First-principles data

Within r2SCAN+U, Cr(SeO3)F (P-1) is found to have a CBM effective mass of 1.70 m_0.
tetragonal SmSF (001)/monoclinic Lu2WO6 (100) was studied in r2SCAN+rVV10 with HSE06 band edges (remark: 4f levels left out), where its band offset VBM(SmSF) − VBM(Lu2WO6) equals 1.56 eV and its band offset CBM(SmSF) − CBM(Lu2WO6) equals -1.15 eV.
Within DFT-r2SCAN, BiNiIO6 (P-31c) (at 600 K) is found to have a 50% quantile of the κL-weighted phonon frequency distribution of 57 cm-1 and a 90% quantile of the κL-weighted phonon frequency distribution of 306 cm-1.
Within r2SCAN with HSE06 band edges, the N_O defect in ordered Hg0.5Cd0.5O (C2/m) (remark: The perfect crystal gains by a distortion that a defect or a carrier set off in another calculation, so it is probably unstable at 0 K, and these numbers are for the undistorted form) is found to have an unpaired electron count at charge +1 of 2, an unpaired electron count at charge 0 of 1 and an unpaired electron count at charge -1 of 0.00.
Within DFT-r2SCAN, Pd5TlP (P4/mmm) is found to have a real part of the dielectric function at 633 nm of -5.8 and an imaginary relative permittivity (2nk) at 633 nm of 24.
EuY2F8 (Cm) was studied in DFT-r2SCAN, where its europium electric field gradient (Vzz) equals 8.56 ×10²¹ V/m², its EFG asymmetry (Eu) equals 0.31, its absolute value of eQV_zz/h at the europium nucleus equals 187 MHz, its highest-frequency Eu NQR line equals 55.0 MHz, its yttrium electric field gradient (Vzz) equals 5.10 ×10²¹ V/m² and its EFG asymmetry (Y) equals 0.11.
Within r2SCAN+U+rVV10, CrVO2Br2 (Pmm2) is found to have a ΔHf of -1.78 eV/atom.
hexagonal Cd (0001)/cubic BAs (111)A, lattice match 3 was studied in r2SCAN+rVV10 (remark: this method failed a lab check: work of separation), where its work of separation (WoS) equals 1.41 J m⁻².
Within LDA (VWN), InMn2Rh3 (P4/mmm) (+1.6% uniaxial strain along [001]) is found to have a near-Fermi-level density of states (DOS, window half-width ≈ 0.2 eV) of 0.645 states/eV per atom, a spin polarisation near the Fermi level of 74.54 % and a maximum site-projected spin moment of 3.353 Bohr magnetons.
Within r2SCAN+rVV10, BaAgInTe3 (P2_1/m) is found to have a C11 of 39.0 GPa, a C12 of 23.8 GPa, a C13 of 26.2 GPa, a C22 of 64.5 GPa, a C23 of 28.7 GPa and a C33 of 72.8 GPa.
InI2F (Immm) was studied in DFT-HSE06, where its theoretical Eg equals 2.24 eV.
LuNpO4 (R-3m) was studied in DFT-r2SCAN, where its closest Np–O contact distance equals 2.12 angstrom and its closest Lu–O contact distance equals 2.28 angstrom.
Within DFT-HSE06, Na2BiScS4 (P2/m) is found to have a theoretical Eg of 2.71 eV.
Within r2SCAN+rVV10, Fm-3m SrF2(111) on P63/mmc MnTe(0001) is found to have a work of separation (WoS) of 0.165 J m⁻², a shortest film–substrate distance of 3.73 angstrom and an interface dipole barrier of 0.202 eV.
Within HSE06 with spin–orbit coupling, Ag2ZnGeTe4 (I-4) is found to have a σ/τ (undoped, 600 K) of 0.0026 ×10¹⁸ per Ω m s and a σ/τ (undoped, 900 K) of 0.057 ×10¹⁸ per Ω m s.
Within DFT-r2SCAN, NaSr2AlP3 (C2/m) is found to have a b-axis hole effective mass of 0.29 m_0 and a hole effective mass along the a axis of 0.52 m_0.
Within PET-OMat-S (machine-learned potential), TiTa3Nb2C3 (P3m1) is found to have a lowest zone-centre optic mode frequency (negative when imaginary) of 42.75 cm-1.
ScCu5Au6 (Cmmm) was studied in DFT-r2SCAN, where its closest Cu–Au contact distance equals 2.66 angstrom and its closest Sc–Au contact distance equals 2.77 angstrom.
hcp Re (P63/mmc) was studied in PET-MAD, Reuss's bound at 300 K, on a structure that the potential relaxed and DFT didn't, where its bulk elastic modulus equals 242 GPa. As measured, it has a bulk modulus of 360 GPa (298 K).
Within DFT-r2SCAN, FePt6Cu5 (Immm) is found to have a local magnetic moment on Fe of 3.52 Bohr magnetons.
Within DFT-HSE06, Sb on Ge's site in Be2Ge2AsP3 (C2) is found to have a (1+/0) defect level above the top of the valence band of 1.44 eV and a (1+/0) defect level below the bottom of the conduction band of 0.04 eV.
The Sc_i defect in calcium scandate (Fd-3m) was studied in r2SCAN with HSE06 band edges (remark: further charges may be stable), where its (3+/2+) defect level above the top of the valence band equals 4.58 eV and its (3+/2+) defect level below the bottom of the conduction band equals 1.00 eV.
The O_i defect in bismuth trioxide (P-42_1c) was studied in r2SCAN with HSE06 band edges (remark: further charges may be stable), where its (0/2−) defect level above the top of the valence band equals 1.46 eV and its (0/2−) defect level below the bottom of the conduction band equals 1.22 eV.
Electrons in BaSrZr2O6 (Cmmm) was studied in HSE06 with spin–orbit coupling, where its thermopower S with 1e+18 carriers/cm³ at 600 K equals -579 μV/K, its thermopower S with 1e+19 carriers/cm³ at 600 K equals -383 μV/K, its thermopower S with 1e+20 carriers/cm³ at 600 K equals -203 μV/K and its thermopower S with 1e+21 carriers/cm³ at 600 K equals -81 μV/K.